Computed values

Q: What does r2SCAN meta-GGA give for AgBiO2 (space group P2_1/m, no. 11)?
A: The ε_∞ (r2SCAN) is 5.71.

Task: estimate the r2SCAN meta-GGA result for a dilute Cu solute in V2IrB2 (space group Pnnm, no. 58) (remark: it replaces Ir; with a chemical potential of -0.35 eV for the replaced atom).
Answer: E_sol relative to the pure solute element 0.62 eV

Measurements on Al2TiO5 (Cmcm) find a refractive index of 2.025 (at 589 nm, least principal value).
Q: What does HSE06 hybrid DFT give for tialite (Al2TiO5)?
A: The high-frequency dielectric constant is 3.61, the n is 1.90, the Δn is 0.092, the normal-incidence reflectivity from ε_∞ is 0.096 and the high-frequency polarizability α_∞ is 9.02 Å³ per formula unit.

Q: What does DD-r²SCANH give for La3YO6 (space group P3m1, no. 156)?
A: The calculated direct band gap is 6.358 eV.

Q: What does HSE06 hybrid DFT give for AgHgPSe4 (space group Pc)?
A: The calculated direct band gap is 1.915 eV.

Task: estimate the EAM (force field) result for Fe3Co3Pd2 (space group P4mm, no. 99) (pressure: 3 GPa).
Answer: V/N 12.0 A^3/atom

Q: What does r2SCAN meta-GGA give for Cu2ScInO4 (space group P-3m1, no. 164)?
A: The Fröhlich coupling constant α for electrons is 1.02, the stabilisation energy of the electron polaron is 65 meV, the e⁻ polaron eff. mass is 0.64 m_0, the dimensionless Fröhlich hole–phonon coupling constant is 3.03 and the hole polaron binding energy is 200 meV.

Q: What does r2SCAN meta-GGA give for Li3CuU2S6 (space group P-1, no. 2)?
A: The Cu–S nearest-neighbor distance is 2.26 angstrom, the Li–S nearest-neighbor distance is 2.57 angstrom and the U–S nearest-neighbor distance is 2.65 angstrom.

Q: What does r²SCAN with HSE06 band edges give for Ca vacancy in Ca4(CN2)N2 (space group Pnma) (site 4c at 0.38 0.25 0.88)?
A: The ZPL of the conduction-band-to-defect transition (initial charge state -1) is 1.48 eV, the Franck–Condon shift for electron capture at charge -1 is 0.50 eV, the average phonon energy for electron capture in charge state -1 is 52 meV, the S (Huang–Rhys, lower bound) for e⁻ capture at q = -1 is 9.7, the classical electron capture barrier for charge state -1 is 0.47 eV and the vertical emission energy for radiative electron capture by the -1 state is 0.97 eV.

Task: estimate the vdW-DF2 result for RhSc2AlS6 (space group R-3, no. 148).
Answer: C33 97.96 GPa, C44 32.66 GPa, highest phonon frequency at q = 0 for the cell used in the calculation 323.9 cm-1, mixing energy relative to RhAl3S6 and RhSc3S6 in the R-3 structure 33.14 meV atom⁻¹, Poisson's ratio (Voigt–Reuss–Hill average) 0.270 and polycrystalline longitudinal sound velocity 5.776 km/s

Task: estimate the r2SCAN meta-GGA result for LaRh2PdGa4 (space group R-3m, no. 166).
Answer: mean atoms-in-molecules (AIM) charge on La 1.47 e, mean atoms-in-molecules (AIM) charge on Rh -0.89 e, mean atoms-in-molecules (AIM) charge on Pd -0.50 e and mean atoms-in-molecules (AIM) charge on Ga 0.20 e

Task: estimate the r²SCAN with HSE06 band edges result for Li on Cd's site in Cu2CdSiTe2S2 (space group Fmm2).
Answer: transition level ε(0/-) measured from the VBM 0.05 eV and transition level ε(0/-) measured down from the CBM 1.12 eV

Task: estimate the HSE06 + SOC result for holes in IrBr3 (space group C2/m, no. 12).
Answer: S (900 K, doping 1e+18 cm⁻³) 797 μV/K, S (900 K, doping 1e+19 cm⁻³) 598 μV/K, S (900 K, doping 1e+20 cm⁻³) 400 μV/K and S (900 K, doping 1e+21 cm⁻³) 200 μV/K

Q: What does HSE06 hybrid DFT give for Rb3NaS2 (space group Ibam)?
A: The calculated energy band gap is 3.09 eV.

Task: estimate the r2SCAN meta-GGA result for Ca2MgPd4Si3 (space group P-4m2).
Answer: V/N 18.1 A^3/atom

Experiment gives unstrained SiC (2H wurtzite, P63mc) a density of 3.2 g/cm³ (single crystal, X-ray density, X-ray diffraction). Experiment gives unstrained SiC (8H, P63mc) a = 3.078, c = 20.108 Å.
Q: What does r2SCAN meta-GGA give for 8H-SiC (biaxial ε_∥ = +1%, (0001) plane)?
A: The lattice parameter a is 3.109 angstrom, the lattice parameter c is 20.10 angstrom, the density is 3.166 g/cm3, the average distance from each atom to its closest neighbor is 1.890 angstrom, the minimum first-shell distance around Si is 1.889 angstrom and the maximum first-shell bond length around silicon is 1.901 angstrom.